Within r2SCAN meta-GGA, Ge<sub>3</sub>N<sub>4</sub> (trigermanium tetranitride) (R-3m, no. 166) is found to have a volume of the conventional unit cell (hexagonal axes) of 235.6 Å³ and a number of formula units Z of 3.

LaCoAl4 (Cmcm) was studied in SG4, where its volume of the conventional unit cell (24 atoms) equals 430.9 Å³ and its volume per atom equals 17.95 Å³.

Cs<sub>2</sub>ZnBrF<sub>3</sub> (Pnma, no. 62) was studied in r²SCAN+rVV10, where its volume of the conventional unit cell (Z = 4) equals 702.8 Å³.

δ-Y2S3 (P21/m) was studied in vdW-DF-cx, where its volume of the conventional unit cell (30 atoms) equals 696.0 Å³.

PaCl<sub>4</sub> (protactinium(IV) chloride) (I4<sub>1</sub>/amd, no. 141) was studied in DFT (PBEsol), where its volume of the conventional unit cell equals 514.4 Å³ and its number of formula units Z equals 4.

Within SG4, Pt<sub>2</sub>ZnAu (C2/c, no. 15) is found to have a volume of the conventional unit cell of 241.4 Å³ and a number of formula units Z of 4.

Sr<sub>2</sub>MoWO<sub>6</sub> (P-1, no. 2) was studied in r2SCAN meta-GGA, where its volume of the conventional unit cell equals 126.0 Å³, its number of formula units Z equals 1 and its volume per atom equals 12.60 Å³.

Al<sub>3</sub>PSb<sub>2</sub> (P3m1, no. 156) was studied in DFT (PBE), where its volume of the conventional unit cell (Z = 2) equals 321.6 Å³.

Within r2SCAN meta-GGA, GaNbO<sub>4</sub> (gallium orthoniobate) (Pnc2, no. 30) is found to have a volume of the conventional unit cell (12 atoms) of 127.7 Å³.

ThZrCl<sub>8</sub> (C2, no. 5) was studied in r²SCAN+rVV10, where its volume of the conventional unit cell (20 atoms) equals 537.2 Å³.

Within HSE06 hybrid DFT, Fr<sub>2</sub>AgAuCl<sub>6</sub> (I4/mmm, no. 139) is found to have a volume of the conventional unit cell (Z = 2) of 658.0 Å³.

NaCuF3 (Pnma) was studied in r²SCAN+D4, where its volume of the conventional unit cell (20 atoms) equals 230.1 Å³.

Gd2S3-type yttrium sesquioxide was studied in r2SCAN meta-GGA, where its volume of the conventional unit cell (20 atoms) equals 256.0 Å³ and its volume per atom equals 12.80 Å³.

Within DFT (PBEsol), Ga<sub>2</sub>TiF<sub>6</sub> (R3m, no. 160) is found to have a volume of the conventional unit cell (hexagonal axes) of 536.5 Å³ and a number of atoms in the cell of 27.

ScAgCuIn (F-43m) was studied in r²SCAN+SOC, where its volume of the conventional unit cell equals 282.8 Å³, its number of formula units Z equals 4 and its volume per atom equals 17.68 Å³.

Within r2SCAN meta-GGA, Y<sub>5</sub>Ag<sub>2</sub>Si<sub>2</sub> (Cmce, no. 64) is found to have a volume of the conventional unit cell (Z = 4) of 883.1 Å³.